Computed values

According to r2SCAN+D3(BJ), triclinic C24H15F6O8BiS8 (P-1, No. 2) has a volume of 11.3 Å³/atom.
According to r2SCAN+rVV10, triclinic Bi2PN (P-1, No. 2) has a volume of 24.6 Å³/atom.
According to HSEsol, monoclinic MnReB8 (P2/m, No. 10) has a volume of 7.6 Å³/atom.
According to HSE06+D3(BJ), ZrSn3Se8 (R-3m) has a volume of 25.0 Å³/atom.
According to DFT (r2SCAN), orthorhombic Mg2ZnS3 (Cmc2_1, No. 36) has a volume of 21.6 Å³/atom.
According to DFT (r2SCAN), hexagonal RbScTe2 (P6_3/mmc, No. 194) has a volume of 34.3 Å³/atom.
At the DFT (r2SCAN) level, rhombohedral Bi3ScIr4O14 (R-3m, No. 166) shows a volume of 12.1 Å³/atom.
According to DFT (r2SCAN), monoclinic Mg8In2Ga (C2/m, No. 12) has a volume of 21.7 Å³/atom.